Mg6Ni5Cu (space group Cmmm) was studied in r2SCAN meta-GGA, where its saturation magnetisation μ_0M_s equals 0.084 T and its degree of spin polarisation at the Fermi energy equals -2 %. Within r2SCAN meta-GGA, SiGe (space group C2/m) is found to have a wavenumber of the lowest-lying optical phonon at the Brillouin zone centre (negative if imaginary) of 81.49 cm⁻¹, an average lattice thermal conductivity at room temperature of 58.15 W/m-K and an average κ_L at room temperature (isotopically pure) of 66.53 W/m-K. Within r²SCAN with HSE06 band edges, K vacancy in K3P6N11 (space group P4132) (site 4a at 0.38 0.38 0.38) (remark: further charges may be stable) is found to have a charge-state transition level (0/−1) referenced to the VBM of 0.83 eV and a charge-state transition level (0/−1) under the CBM of 4.57 eV. Within r²SCAN + spin-orbit coupling, K2Cu2MnTe4 (space group #12) is found to have an orbital magnetic moment of copper with spins along [0.86 0 1] of 0.002 Bohr magnetons, an orbital magnetic moment of manganese with spins along [0.86 0 1] of 0.049 Bohr magnetons and a Cu orbital moment for magnetization along the b axis of -0.011 Bohr magnetons. Within r²SCAN+rVV10, Rb2SnAs2 (space group #72) is found to have a valence-band separation E_v1 − E_v2 of 0.28 eV. Within r²SCAN+rVV10, Y3Se4 (space group C2/m) is found to have a Bader partial charge averaged over Y sites of 1.87 e and a Bader partial charge averaged over Se sites of -1.40 e. Within r²SCAN+rVV10, barium hexafluoroarsenate (space group #2) is found to have an elastic modulus c44 of 18.2 GPa, an elastic modulus c55 of 13.3 GPa, an elastic modulus c66 of 18.2 GPa, an elastic modulus c14 of -3.7 GPa, an elastic modulus c15 of 5.0 GPa and an elastic modulus c16 of -5.4 GPa. Within r²SCAN+rVV10, C10H16Cl6 (space group C2/c) is found to have an elastic modulus c11 of 23.2 GPa, an elastic modulus c12 of 6.0 GPa, an elastic modulus c13 of 7.4 GPa, an elastic modulus c22 of 27.3 GPa, an elastic modulus c23 of 5.0 GPa and an elastic modulus c33 of 32.4 GPa. Hg2SnSiAs4 (space group #40) was studied in EV93, where its calculated band-gap energy equals 0.00 eV. GdPtSb(100) surface (space group #216) (half a plane of Pt termination above GdSb, from the bulk band edges) was studied in HSE06 hybrid DFT, where its CBM depth below vacuum equals 3.14 eV. Ge2SiS4 (space group #14) was studied in r²SCAN+rVV10 with HSE06 band edges, where its n-type pinning energy below the conduction band minimum equals 1.37 eV. The O-O pair (OAs–OAs) in cubic gallium arsenide was studied in HSE06 hybrid DFT, where its M_tot (q = +2) equals 0 Bohr magnetons. VTeSe (space group #12) was studied in r²SCAN+rVV10, where its V_zz at the Se nucleus equals -7.31 ×10²¹ V/m² and its asymmetry parameter of the electric field gradient at Se equals 0.05. Within r²SCAN with HSE06 band edges, Ho on Cd's site in Cu2CdGeSe3S (space group Cm) (remark: 4f levels left out) is found to have a charge-state transition level (+1/0) referenced to the VBM of 1.01 eV and a charge-state transition level (+1/0) under the CBM of 0.01 eV. Holes in K5CuSb2 (space group #166) was studied in r²SCAN + spin-orbit coupling (remark: The undoped crystal's own electrons and holes change the coefficient by 10 μV/K or more up to 10¹⁸ per cm³ at 900 K, and the second set's often at heavier doping and lower temperature too. Those values hang on the gap, and on giving electrons and holes the same relaxation time. r2SCAN usually makes a gap too narrow. HSE06 gives these bands a gap of 1.34 eV), where its Seebeck coefficient α for a doping density of 1e+18/cm³ at 600 K equals 687 μV K⁻¹, its Seebeck coefficient α for a doping density of 1e+19/cm³ at 600 K equals 490 μV K⁻¹, its Seebeck coefficient α for a doping density of 1e+20/cm³ at 600 K equals 300 μV K⁻¹ and its Seebeck coefficient α for a doping density of 1e+21/cm³ at 600 K equals 144 μV K⁻¹. Within PBEsol+U, Cs2RbMnO4 (space group #44) (spins parallel) is found to have a magnetic moment of 0.25 μ_B/atom. Within DFT (PBEsol), AgZn5 (space group #189) is found to have a basal-plane ρλ of 17.45 10⁻¹⁶ Ω m², a ρλ figure of merit for c-axis transport of 11.11 10⁻¹⁶ Ω m², a Poisson's ratio from the Hill-averaged bulk and shear moduli of 0.283, an isotropic aggregate V_P of 4.534 km s⁻¹, a transverse acoustic velocity v_T in polycrystalline form of 2.495 km s⁻¹ and an elastic Debye temperature θ_D of 341.4 K. The O 1s core level of cubic lanthanum oxide was studied in HSE06 hybrid DFT, where its binding energy relative to the valence band maximum equals 525.78 eV. Within r2SCAN meta-GGA, Ba3Ti2O7 (space group #42) is found to have an electron Fröhlich coupling constant of 3.23, a stabilisation energy of the electron polaron of 253 meV and an average LO phonon energy of 75 meV. Tb incorporated on the Ba sublattice (TbBa) in Ba3Te2O9 (space group #194) (site 2c at 1/3 2/3 0.25, in the growth that favours it most) was studied in r²SCAN with HSE06 band edges, where its E_f(q = -1, E_F = E_VBM) equals 6.51 eV. Within r²SCAN+rVV10, MnCl3F4 (space group P-1) is found to have an average Bader volume per Mn atom of 6.6 Å3, an average Bader volume per Cl atom of 27.0 Å3 and an average Bader volume per F atom of 14.5 Å3. SrCa4O5 (space group C2/m) was studied in r2SCAN meta-GGA, where its D_calc equals 3.77 g/cm^3, its ΔE vs. competing phases equals 20 meV per atom and its cohesion energy equals 5.58 eV per atom. Within Boltzmann equation in r²SCAN, Ra6YAc(BO3)6 (space group #148) (temperature: 300) is found to have an average phonon linewidth-to-frequency ratio at room temperature from the Boltzmann transport equation with r2SCAN of 8.48 %. La3Lu3MoSb2 (space group #189) was studied in DFT (PBEsol), where its mean atomic volume equals 28.1 Å^3/atom.